1. tetragonal Ba₄P₂O (101) (space group I4/mmm), terminated by a half-occupied layer of BaO over Ba, from the bulk band edges: r²SCAN+rVV10 surface EA 1.29 eV
2. hexagonal Na₃As (101̄0) (space group P6₃/mmc), terminated by a half-occupied layer of Na over Na₂As, from the bulk band edges: r2SCAN meta-GGA surface EA 2.10 eV
3. trigonal CsTlTe (112̄0) (space group P3m1), 9.9 Å thick: DFT (PBEsol) surface EA 2.16 eV
4. tetragonal Ag₂CuTaTe₄ (100) (space group P4̄2m), terminated by a half-occupied layer of Ag over 2 Te, from the bulk band edges: HSE06 hybrid DFT surface EA 2.79 eV